* NaGaTe2 (space group I4/mcm): LDA cell volume 424.5 Å³, number of formula units Z 4, volume per atom 26.53 Å³
* double perovskite RuNiLa₂O₆: HSE06 cell volume 245.9 Å³, number of atoms in the cell 20
* Au₁₁BaGe (space group No. 12): r2SCAN cell volume 513.8 Å³, number of formula units Z 2
* AlCu₄Y (space group No. 65): r2SCAN cell volume 180.8 Å³, number of formula units Z 2
* Sc₂Sb₂Se₃Te₃ (space group No. 8): rVV10 cell volume 585.4 Å³, number of formula units Z 2
* HInO2 (space group Pmn21): PBEsol cell volume 79.42 Å³, number of formula units Z 2
* Rh₃InBa₂O₈ (space group No. 160): PBEsol cell volume (hexagonal axes, 42 atoms) 627.6 Å³
* Ga₂In₃P₅ (space group No. 119): PBEsol cell volume 463.6 Å³, number of formula units Z 2